First-principles data

CsMn2Au4Zn2 (space group C2/m)
functional: DFT-r2SCAN
mean atomic volume: 22.1 A^3/atom

Cs4Rb2Br3Cl3 (space group I4/mmm)
functional: r2SCAN+rVV10
net magnetic moment μ: 0.00 Bohr magnetons per atom